Calculated properties

1. Pd8AlBi2 in C2/m: r2SCAN meta-GGA unscreened plasma frequency 4.13 eV, rms electron group velocity at EF 5.68 ×10⁵ m/s, interconnect figure of merit ρλ 17.3 ×10⁻¹⁶ Ω m², minimum plasma energy ħω_p 3.94 eV, ħω_p (max) 4.39 eV, ρ × λ (best axis) 15.3 ×10⁻¹⁶ Ω m²
2. C26H24CoN2O12 in No. 2: r²SCAN+rVV10 shear modulus 8.2 GPa, modulus of elasticity 21.9 GPa, Poisson's ratio ν 0.33, calculated density 1.65 g/cm3, bulk modulus 17.6 GPa, universal anisotropy 4.8
3. cristobalite-type boron arsenate in No. 82: r2SCAN meta-GGA Kurtz–Perry effective second-harmonic generation coefficient dKP 2.49 pm/V, max. d_SHG (all polarizations parallel) 3.40 pm/V, Miller δ 0.390 pm/V
4. MgPtNbO6(100) in No. 102, outermost layer 3 O, subsurface MgPtNb: r2SCAN meta-GGA average surface stress (fxx + fyy)/2 (positive in tension) 0.5 N/m
5. NbB deposited on 6H-SiC(0001): r2SCAN meta-GGA interfacial energy per unit area (γ_int) 2.90 J/m²
6. Cs3TlCe2Te6 in C2/m: r²SCAN+rVV10 thallium electric field gradient (Vzz) -2.96 ×10²¹ V/m², η of the EFG at Tl 0.81
7. Zr3PtC in Imma: r2SCAN meta-GGA unscreened Drude plasma energy 2.64 eV, smallest principal value of unscreened ħω_p 2.45 eV, energy of the lowest plasmon mode 15.25 eV, solar absorptance of an opaque sample 51 %, visible light transmittance of a 10 nm film 30 %, width of the hyperbolic frequency range 0.00 eV
8. TlSbF6 in R-3m: r2SCAN meta-GGA rate of change of the band gap with pressure -247 meV/GPa, theoretical change in band gap per unit volumetric strain 5.18 eV, theoretical change in the smallest direct energy gap per unit volumetric strain 4.54 eV, bulk modulus 20.9 GPa
9. TaAlGe in F222: r2SCAN meta-GGA unscreened Drude plasma energy 4.53 eV, smallest principal value of unscreened ħω_p 4.44 eV, energy of the lowest plasmon mode 18.99 eV, solar absorptance of an opaque sample 49 %, visible light transmittance of a 10 nm film 24 %, width of the hyperbolic frequency range 0.00 eV
10. Ta4AlC3 in No. 194, C(1s) photoemission peak, reference: graphite, in space group 194: r2SCAN meta-GGA core-electron binding energy (CEBE) measured from the Fermi level 283.31 eV, core-level binding energy shift -1.09 eV, core-level binding energy shift due to initial-state effects 0.08 eV, screening contribution to the core-level shift -1.17 eV
11. V2Si2O7 in No. 2: r²SCAN+U max. atomic moment 1.55 μ_B, magnetization 0.00 T, energy gain of the FM state over the most stable alternative spin configuration -4 meV per magnetic atom
12. Cu2In3Sn in No. 42: r2SCAN meta-GGA incompressibility 74 GPa
13. Lu3NiFe2O9 in No. 9: r²SCAN+U (remark: the magnetic order is undecided) magnetic moment per atom 0.07 μB per atom
14. Ta2Co5Rh(101) in No. 123: r2SCAN meta-GGA E_vac − EF 4.46 eV
15. T2-MgAl2C2 in P-3m1, neutral Al vacancy: r2SCAN meta-GGA (remark: unsure) change in total cell magnetization due to one vacancy 0.00 μ_B
16. K2Pd(CN)4 in P21/c: HSE06 hybrid DFT theoretical min. direct gap 5.47 eV, theoretical band gap with SOC 5.43 eV
17. substitutional As on the Si site at the PtSi(110)/Si(111) interface, sheet concentration of 0.65×10¹⁴ atoms/cm²: r2SCAN meta-GGA (remark: a nearly equal site gives another shift; an idealized interface; this method failed its lab check) E_seg (from bulk Si) -0.46 eV, segregation energy from bulk PtSi -1.17 eV
18. Ta3Mo2Cr in No. 65: r2SCAN meta-GGA ΔEf -0.09 eV/atom
19. CuPSe in Pnma: r2SCAN meta-GGA selenium electric field gradient (Vzz) 37.5 ×10²¹ V/m², η of the EFG at Se 0.16
20. Ga4AlSb5 in R3m, Mg on Al's site, in the growth that favours it most: r²SCAN+rVV10 with HSE06 band edges E_form at the VBM (q = 0) 0.76 eV, E_form at the VBM (q = -1) 0.78 eV
21. IrRh2Pt(11-20) in No. 166, 6.8 Å slab: DFT (PBEsol) density of states within about 0.2 eV of the Fermi energy 1.588 states/eV per atom
22. CaAgUSe4 in No. 74: r²SCAN+rVV10 avg. Bader vol. (Ag) 24.6 Å3, avg. Bader vol. (Ca) 13.7 Å3, avg. Bader vol. (U) 19.9 Å3, avg. Bader vol. (Se) 35.0 Å3
23. Hg3STe2 in No. 5: r2SCAN meta-GGA theoretical VBM–CBM gap 1.04 eV
24. Cs2Cr2UO9(NO3)2 in P-1: r2SCAN meta-GGA uranium electric field gradient (Vzz) 99.7 ×10²¹ V/m², η of the EFG at U 0.07
25. corundum-type Mg4Nb2O9, native Nb interstitial (Nb_i): r²SCAN with HSE06 band edges number of unpaired electrons (q = +5) 0.00, number of unpaired electrons (q = +4) 1, number of unpaired electrons (q = +3) 0.00, number of unpaired electrons (q = +2) 1, number of unpaired electrons (q = +1) 0.00, number of unpaired electrons (q = 0) 1
26. Y3Au3Bi4 in No. 220, Bi monovacancy (V_Bi): r²SCAN+rVV10 with HSE06 band edges charge-state transition level (+1/0) referenced to the VBM 0.48 eV, charge-state transition level (+1/0) under the CBM 0.27 eV, charge-state transition level (0/-1) referenced to the VBM 0.55 eV, charge-state transition level (0/-1) under the CBM 0.19 eV
27. Mn3Al2Ge in No. 65: HSEsol density of states within about 0.2 eV of the Fermi energy 0.423 states/eV per atom, spin polarisation in the vicinity of the Fermi level -44.99 %, highest spin moment of any atom 3.385 μ_B
28. Hf2NbSi2 in No. 127: r2SCAN meta-GGA avg. Bader charge (Hf) 1.35 e, avg. Bader charge (Nb) 0.37 e, avg. Bader charge (Si) -1.54 e
29. trigonal GeO2(10-10) with a hexagonal TaSi2(0001) overlayer: r²SCAN+rVV10 shortest interatomic distance across the interface 1.70 angstrom
30. PtTa2Te5Se in No. 8: optB88-vdW density of states within about 0.4 eV of the Fermi energy 0.236 states/eV per atom
31. NbRh in No. 51: optB88-vdW density of states within about 0.4 eV of the Fermi energy 0.913 states/eV per atom
32. NiSi2 in Fm-3m, -2.25% biaxial strain in the (110) plane: vdW-DF3-opt2 lowest optical phonon frequency at Γ (imaginary shown as negative) 289.3 cm^-1